Calculated properties

| Compound | Space group | Theory | Remark | Result |
|---|---|---|---|---|
| Sr2ZnO3 | P-3m1, no. 164 | hybrid DFT (HSE06) | - | unit-cell volume (6 atoms) 86.43 Å³ |
| ZrNbAl4 | F-43m, no. 216 | r2SCAN+rVV10 | - | cell volume (24 atoms) 397.2 Å³; volume per atom 16.55 Å³ |
| Ag2S (silver(I) sulfide) | Cmcm, no. 63 | PBE+D3 | doubtful: it relaxed to a cell whose proportions differ from the given one's by over 8% | unit cell volume (Z = 4) 227.5 Å³; volume per atom 18.95 Å³ |
| Sr2FeO3F | P4/nmm, no. 129 | r2SCAN+U | - | unit cell volume 196.4 Å³; number of formula units Z 2 |
| BaZnH4 | I41/amd, no. 141 | DFT (r2SCAN) | - | conventional cell volume 335.0 Å³; number of atoms in the cell 24 |
| Hf2CoAl4 | Cm, no. 8 | DFT (r2SCAN) | - | conventional cell volume (14 atoms) 229.6 Å³ |
| SnWO5 | Pmn21, no. 31 | PET-OMat-S (machine-learned potential) | doubtful | unit cell volume 203.9 Å³; number of atoms in the cell 14 |
| ZrRhGa | Pnma | OFR2 | - | unit-cell volume (12 atoms) 200.1 Å³; volume per atom 16.67 Å³ |
| Br (elemental bromine) | C2/m, no. 12 | PBEsol+D3(BJ) | doubtful: it relaxed to a cell whose proportions differ from the given one's by over 8% | unit-cell volume (4 atoms) 116.5 Å³; volume per atom 29.12 Å³ |
| Sc2BiP | P63/mmc, no. 194 | DFT (r2SCAN) | - | unit cell volume 181.0 Å³; number of formula units Z 2; volume per atom 22.63 Å³ |
| Sc2V3Rh | R-3m, no. 166 | OFR2 | - | conventional cell volume (hexagonal axes, 18 atoms) 290.1 Å³; volume per atom 16.12 Å³ |
| CaTi2Cu3 | P4/mmm | DFT (r2SCAN) | doubtful | conventional cell volume (Z = 1) 99.12 Å³; volume per atom 16.52 Å³ |
| Ni6B | Ccce | DFT (r2SCAN) | - | unit cell volume 275.2 Å³; number of atoms in the cell 28 |
| InGaP2 | P3m1, no. 156 | GFN1-xTB (tight binding) | - | volume of the unit cell (8 atoms) 193.2 Å³ |
| Hf6Zr2C | I4/mmm, no. 139 | DFT (r2SCAN) | - | unit cell volume (18 atoms) 374.8 Å³; volume per atom 20.82 Å³ |
| Sr3Pt | R-3c, no. 167 | DFT-PBEsol | - | volume of the unit cell (hexagonal axes) 976.9 Å³; number of formula units Z 6; volume per atom 40.71 Å³ |
| Ca2MgPd3 | R-3m, no. 166 | DFT (r2SCAN) | - | unit cell volume (hexagonal axes) 353.3 Å³; number of formula units Z 3 |
| Na2CaNI | P4/mmm, no. 123 | PET-OMat-S (machine-learned potential) | - | conventional cell volume 116.9 Å³; number of formula units Z 1; volume per atom 23.39 Å³ |
| Bi2AuO4Br | P4/mbm | r2SCAN+rVV10 | - | cell volume (Z = 2) 274.6 Å³; volume per atom 17.16 Å³ |
| Mg2SiGeP4 | I-4, no. 82 | r2SCAN+rVV10 | - | unit cell volume (16 atoms) 340.8 Å³; volume per atom 21.30 Å³ |
| Cd3ZnS4 | R3m, no. 160 | DFT (r2SCAN) | - | unit cell volume (hexagonal axes) 573.1 Å³; number of formula units Z 3; volume per atom 23.88 Å³ |
| MnPt12Sb3 | P4/mmm | DFT (r2SCAN) | - | volume of the unit cell 260.2 Å³; number of atoms in the cell 16; volume per atom 16.26 Å³ |
| CuAu2In4 | R-3m, no. 166 | hybrid DFT (HSE06) | - | cell volume V (hexagonal axes, 21 atoms) 464.1 Å³; volume per atom 22.10 Å³ |
| PbSi2N4 | Pm | GFN1-xTB (tight binding) | - | cell volume V (14 atoms) 178.1 Å³; volume per atom 12.72 Å³ |
| Cd3S2Se | Imm2, no. 44 | DFT (LDA) | - | unit-cell volume 297.5 Å³; number of atoms in the cell 12 |
| ZrAuAl | F-43m, no. 216 | EAM (force field) | - | unit cell volume 272.5 Å³; number of formula units Z 4; volume per atom 22.71 Å³ |
| Zr4NbN2 | I4/mmm, no. 139 | DFT-PBEsol | - | volume of the unit cell (Z = 2) 219.7 Å³ |
| Ti2InC | R-3m, no. 166 | DFT (r2SCAN) | - | unit cell volume (hexagonal axes) 180.5 Å³; number of formula units Z 3; volume per atom 15.04 Å³ |
| MoNi2 | Cmcm | DFT (r2SCAN) | - | cell volume V (12 atoms) 144.3 Å³ |
| Pd20AgAu3 | I4/mmm | EAM (force field) | - | volume of the unit cell (48 atoms) 723.6 Å³ |
| NaScSn2O6 | R3, no. 146 | SevenNet-l3i5+D3(BJ) (machine-learned potential) | - | unit cell volume (hexagonal axes, Z = 3) 367.4 Å³ |
| Rh2CrGa | I4/mmm | DFT (r2SCAN) | - | conventional cell volume 108.6 Å³; number of atoms in the cell 8 |